{"formula": "AsCr2O8Y", "sg": "Cm", "case": "gap: own, wavelength: 365, period: 100, width: 30, height: 150", "xc": "r²SCAN+U, with independent particles", "film n at 365 nm": 2.60, "film extinction coefficient at 365 nm": 0.48}
{"formula": "Mg2MnPd6", "sg": "Pnma", "case": "gap: HSE06, wavelength: 365, period: 100, width: 30, height: 150", "xc": "r²SCAN, with independent particles", "film n at 365 nm": 1.76, "film extinction coefficient at 365 nm": 2.55}
{"formula": "Co6Zn5In", "sg": "P2/m", "case": "gap: HSE06, wavelength: 365, period: 100, width: 30, height: 150", "xc": "r²SCAN, with independent particles", "film n at 365 nm": 2.56, "film extinction coefficient at 365 nm": 2.44}